Calculations on Ni₆AgS₈ (R-3) with r2SCAN yield a distance between the nearest nickel and sulfur atoms of 2.21 Å and a distance between the nearest silver and sulfur atoms of 2.43 Å.
With r2SCAN+U, we obtain for BaFeNpO5 (C2/c) a distance between the nearest iron and oxygen atoms of 1.99 Å, a distance between the nearest neptunium and oxygen atoms of 2.04 Å and a distance between the nearest barium and oxygen atoms of 2.63 Å.